{"formula": "In4SnSe8", "sg": "R3m", "xc": "a fit to the RPA's screening (on r²SCAN's bands)", "inverse screening radius [Å⁻¹]": 1.21}
{"formula": "Mg2TeS", "sg": "R3m", "xc": "a fit to the RPA's screening (on r²SCAN's bands)", "inverse screening radius [Å⁻¹]": 1.13}
{"formula": "KH2PO3S", "sg": "Cm", "xc": "a fit to the RPA's screening (on r²SCAN's bands)", "inverse screening radius [Å⁻¹]": 1.34}
{"formula": "Al2Ge4O11", "sg": "P-1", "xc": "a fit to the RPA's screening (on r²SCAN's bands)", "inverse screening radius [Å⁻¹]": 1.34}
{"formula": "KAsTeO6", "sg": "P312", "xc": "a fit to the RPA's screening (on r²SCAN's bands)", "inverse screening radius [Å⁻¹]": 1.37}
{"formula": "AgCd2AlO4", "sg": "Pmn21", "xc": "a fit to the RPA's screening (on r²SCAN's bands)", "inverse screening radius [Å⁻¹]": 1.34}